| crystal | space group | system | functional | μh from full matrix elements [cm²/Vs] |
|---|---|---|---|---|
| c-boron monoarsenide | - | carriers: holes | full matrix elements in PBEsol, on HSE06's bands | 2400 |
| Mg2CdSe3 | Cc | - | full matrix elements in PBEsol, on HSE06's bands | 21 |